With r²SCAN+rVV10, we obtain for Ag4Hg in Immm, No. 71 a unit cell volume of 177.4 Å³, a number of atoms in the cell of 10 and a volume per atom of 17.74 Å³.

With r2SCAN meta-GGA, we obtain for HfZrBr8 in P2 a unit cell volume of 346.8 Å³, a number of formula units Z of 1 and a volume per atom of 34.68 Å³.